Computed values

The (001) surface of Co3Al2Si in P4/mmm (ending in Co over Si) was studied in r2SCAN, where its vacuum work function equals 4.4 eV.

trigonal PtS3Se3Sn2 in No. 156 (ε_[0001] = -2.4%, uniaxial) was studied in r2SCAN+D3(BJ), where its softest optical mode frequency at q = 0 (negative if unstable) equals 23.71 cm-1.

monoclinic AsGe2S2 in No. 12 was studied in rev-vdW-DF2, where its magnetization M equals 0.0 μ_B/atom.

Within r2SCAN, triclinic BiO11Pt4Sr4 in No. 2 is found to have a magnetization M of 0.0 μ_B/atom.

hexagonal AsCaNi in No. 194 was studied in r2SCAN, where its optical reflectivity R at 450 nm equals 42 %, its optical reflectivity R at 550 nm equals 38 %, its optical reflectivity R at 633 nm equals 52 % and its optical reflectivity R at 650 nm equals 55 %.

Ta3Nb3W4Mo4 in Amm2 (Amm2 order with 67% unlike pairs) was studied in PET-OMat-S (machine-learned potential), where its isotropic shear modulus μ (Hill approximation) equals 77.03 GPa, its Young's modulus (Voigt–Reuss–Hill average) equals 207.9 GPa, its ΔE relative to the Cmmm configuration equals -0.246 meV atom⁻¹, its Poisson's ratio (Hill) equals 0.349, its longitudinal sound speed in the polycrystalline material equals 4.939 km/s and its aggregate shear-wave velocity VS equals 2.376 km/s.

monoclinic Ag4Au2Ba3 in No. 12 was studied in r2SCAN, where its spectral width of the hyperbolic regime equals 0.00 eV and its average interband dielectric loss factor ε″ over the 800–2500 nm band equals 19.

orthorhombic C4FeY2 in No. 72 was studied in r2SCAN, where its phonon band centre equals 435 cm-1, its Debye temperature from the mean lattice vibrational frequency equals 835 K, its width of the largest phonon bandgap equals 606 cm-1, its zero-point vibrational energy (ZPVE) equals 81.0 meV atom⁻¹ and its specific heat cv at 298 K equals 0.440 J/g·K.

Within HSE06 + SOC, Ga0.6875Al0.3125N/Ga0.0625Al0.9375N, pseudomorphic on GaN(0001) (remark: this method failed a lab check: barrier for holes) is found to have a valence band discontinuity ΔEv (positive if higher in Ga0.6875Al0.3125N) of 0.248 eV.

Within PBEsol, orthorhombic Ag3Cd2 in No. 71 is found to have a softest optical mode frequency at q = 0 (negative if unstable) of 56.39 cm-1.

tetragonal MgSnTe4Zn2 in No. 82 was studied in BEEF-vdW, where its E_form equals -0.4 eV atom⁻¹.

triclinic C14H15O22S4Sc3 in No. 2 was studied in r2SCAN, where its r²SCAN bandgap excluding SOC equals 3.76 eV.

Na2PbSnCl6 in R3 was studied in PBEsol+D3, where its softest optical mode frequency at q = 0 (negative if unstable) equals 49.36 cm-1.

trigonal O6SrTeTi in No. 149 (temperature: 300 K) was studied in r2SCAN, where its upper cut-off frequency enclosing 50% of the integrated spectral thermal conductivity κ(ω) equals 68 cm-1 and its upper cut-off frequency enclosing 90% of the integrated spectral thermal conductivity κ(ω) equals 178 cm-1.

zinc-blende GaP was studied in ensemble Monte Carlo (on r2SCAN's valleys corrected by HSE06), where its drift velocity of electrons in an electric field of 100 kV/cm equals 0.90 10⁷ cm/s.

tetragonal Ga5NiY in No. 123 was studied in r2SCAN, where its real permittivity ε′ at 633 nm equals 1.5 and its dielectric loss factor ε″ at 633 nm wavelength equals 28.